DFT results

tetragonal ZrVSi (space group P4/nmm, #129) / r2SCAN / resistivity times mean free path 16.7 10⁻¹⁶ Ω m² / resistivity times mean free path, along the best axis 13.6 10⁻¹⁶ Ω m² / resistivity times mean free path, along the worst axis 30.7 10⁻¹⁶ Ω m² / spin polarisation of the current, negative for the minority spin 0.00 %